Q: What does r2SCAN+rVV10 with HSE06 band edges give for O substituting for Te (O_Te) in orthorhombic Ba2Ge2Te5 (Pna2_1) (4a site at (0.06, 0.68, 0.95))?
A: The transition level above valence band (0/-2) is 1.28 eV and the transition level below conduction band (0/-2) is 0.07 eV.

Q: What does HSE06 give for antisite W on the Bi sublattice (W_Bi) in rhombohedral Bi6WO12 (R-3)?
A: The transition level above valence band (+3/+1) is 2.18 eV and the transition level below conduction band (+3/+1) is 1.15 eV.

Task: estimate the HSE06 result for a Sb-site vacancy (V_Sb) in orthorhombic Mg2GaSbN4 (Pmn2_1).
Answer: transition level above valence band (+3/+2) 1.32 eV, transition level below conduction band (+3/+2) 1.32 eV, transition level above valence band (+2/+1) 1.51 eV, transition level below conduction band (+2/+1) 1.13 eV, transition level above valence band (+1/0) 2.20 eV and transition level below conduction band (+1/0) 0.44 eV

Task: estimate the r2SCAN with HSE06 band edges result for antisite Cs on the Ba sublattice (Cs_Ba) in tetragonal CsBa2Ta3O10 (P4/mmm) (remark: further charges may be stable).
Answer: transition level above valence band (0/-1) 0.71 eV and transition level below conduction band (0/-1) 2.67 eV

Q: What does r²SCAN give for N on O's site next to S on O's site in beta-Ga2O3 (C2/m) (remark: N_O–S_O(+5) may not be converged; the host may rearrange around N_O–S_O(+5))?
A: The transition level above valence band (+5/+3) is 0.03 eV.

Task: estimate the r2SCAN+rVV10 with HSE06 band edges result for a Cu interstitial (Cu_i) in α-germanium(II) telluride (R3m).
Answer: transition level above valence band (+1/0) 0.72 eV and transition level below conduction band (+1/0) 0.00 eV

Q: What does PBE0 give for La on Zr's site next to Y on Zr's site in monoclinic ZrO2 (P21/c) (remark: the host may rearrange around La_Zr–Y_Zr(+2); the host may rearrange around La_Zr–Y_Zr(+1))?
A: The transition level above valence band (+2/+1) is 0.76 eV.

Q: What does r2SCAN+rVV10 with HSE06 band edges give for C substituting for As (C_As) in rhombohedral HgGa4As4Se (R3m) (3a site at (0, 0, 0.85))?
A: The transition level above valence band (0/-1) is 0.02 eV and the transition level below conduction band (0/-1) is 0.96 eV.

Q: What does HSE06 give for Al vacancy in amorphous Al2O3 (mean over sites) (remark: this method failed its lab check; a learned potential made the glass)?
A: The transition level above valence band (-1/-2) is 2.18 eV, the transition level below conduction band (-1/-2) is 3.29 eV, the transition level above valence band (-2/-3) is 2.31 eV, the transition level below conduction band (-2/-3) is 3.15 eV, the transition level above valence band (-1/-3) is 2.24 eV and the transition level below conduction band (-1/-3) is 3.22 eV.

Task: estimate the r²SCAN result for O vacancy in monoclinic HfO2 (P21/c).
Answer: transition level above valence band (+2/+1) 2.85 eV, transition level above valence band (+1/0) 3.30 eV, transition level above valence band (0/-1) 4.47 eV and transition level above valence band (-1/-2) 4.76 eV

Task: estimate the HSE06 result for vanadium substituting for La in trigonal lanthanum oxyselenide (P-3m1).
Answer: transition level above valence band (+2/+1) 0.75 eV, transition level below conduction band (+2/+1) 2.63 eV, transition level above valence band (+1/0) 1.39 eV, transition level below conduction band (+1/0) 2.00 eV, transition level above valence band (0/-1) 2.12 eV and transition level below conduction band (0/-1) 1.26 eV

Task: estimate the HSE06 result for C substituting for As (C_As) in orthorhombic SrCaMgSbAs (Cmc2_1).
Answer: transition level above valence band (0/-1) 0.52 eV and transition level below conduction band (0/-1) 1.04 eV